Calculated properties

## Pd$_{2}$RuYB in P4/mmm
DFT-r2SCAN results
V$_{zz}$ at the Pd nucleus: 7.25 ×10²¹ V/m²
palladium electric field gradient (EFG) asymmetry parameter: 0.80
Pd quadrupolar coupling constant C$_{Q}$ (absolute value): 116 MHz
highest pure quadrupole resonance frequency of palladium: 31.6 MHz
V$_{zz}$ at the B nucleus: -0.45 ×10²¹ V/m²
boron electric field gradient (EFG) asymmetry parameter: 0.00

## Cu$_{2}$SrAs$_{2}$ in I4/mmm
DFT-r2SCAN results
V$_{zz}$ at the Sr nucleus: 0.22 ×10²¹ V/m²
strontium electric field gradient (EFG) asymmetry parameter: 0.00
Sr quadrupolar coupling constant C$_{Q}$ (absolute value): 1.59 MHz
highest pure quadrupole resonance frequency of strontium: 0.266 MHz
V$_{zz}$ at the Cu nucleus: 0.13 ×10²¹ V/m²
copper electric field gradient (EFG) asymmetry parameter: 0.00

## SrSb2F12 in C2
r²SCAN+rVV10 results
V$_{zz}$ at the Sr nucleus: -1.21 ×10²¹ V/m²
strontium electric field gradient (EFG) asymmetry parameter: 0.55
Sr quadrupolar coupling constant C$_{Q}$ (absolute value): 8.93 MHz
highest pure quadrupole resonance frequency of strontium: 1.45 MHz
V$_{zz}$ at the Sb nucleus: 5.08 ×10²¹ V/m²
antimony electric field gradient (EFG) asymmetry parameter: 0.25

## Ga$_{2}$PtRhSr in I$\bar{4}$m2
DFT-r2SCAN results
V$_{zz}$ at the Ga nucleus: 1.47 ×10²¹ V/m²
gallium electric field gradient (EFG) asymmetry parameter: 0.12
Ga quadrupolar coupling constant C$_{Q}$ (absolute value): 6.09 MHz
highest pure quadrupole resonance frequency of gallium: 3.05 MHz

## Co$_{4}$LaBaAs$_{4}$ in P4/mmm
DFT-r2SCAN results
V$_{zz}$ at the Ba nucleus: -7.52 ×10²¹ V/m²
barium electric field gradient (EFG) asymmetry parameter: 0.00
Ba quadrupolar coupling constant C$_{Q}$ (absolute value): 42.9 MHz
highest pure quadrupole resonance frequency of barium: 21.5 MHz
V$_{zz}$ at the La nucleus: -2.18 ×10²¹ V/m²
lanthanum electric field gradient (EFG) asymmetry parameter: 0.00

## SrSb$_{3}$ in C2/m
r²SCAN+rVV10 results
V$_{zz}$ at the Sr nucleus: 2.71 ×10²¹ V/m²
strontium electric field gradient (EFG) asymmetry parameter: 0.60
Sr quadrupolar coupling constant C$_{Q}$ (absolute value): 20.0 MHz
highest pure quadrupole resonance frequency of strontium: 3.24 MHz

## AlTl$_{2}$RbF$_{6}$ in R$\bar{3}$m
DFT-r2SCAN results
V$_{zz}$ at the Rb nucleus: -7.01 ×10²¹ V/m²
rubidium electric field gradient (EFG) asymmetry parameter: 0.00
Rb quadrupolar coupling constant C$_{Q}$ (absolute value): 22.6 MHz
highest pure quadrupole resonance frequency of rubidium: 11.3 MHz
V$_{zz}$ at the Tl nucleus: 1.36 ×10²¹ V/m²
thallium electric field gradient (EFG) asymmetry parameter: 0.00

## Zn$_{2}$PtZr in Cmcm
DFT-r2SCAN results
V$_{zz}$ at the Zr nucleus: 7.19 ×10²¹ V/m²
zirconium electric field gradient (EFG) asymmetry parameter: 0.56
Zr quadrupolar coupling constant C$_{Q}$ (absolute value): 30.6 MHz
highest pure quadrupole resonance frequency of zirconium: 8.71 MHz
V$_{zz}$ at the Zn nucleus: 2.83 ×10²¹ V/m²
zinc electric field gradient (EFG) asymmetry parameter: 0.73